At the r²SCAN+rVV10 level, DyAl3C3 (space group P-6m2) (remark: 4f moments left out) shows a magnetic moment per atom of 0.00 μB/atom.

According to DFT (PBEsol), Cu2Cr3SbSe8 (space group R-3m) (spins 120° order) has a magnetic moment per atom of 0.00 μB/atom.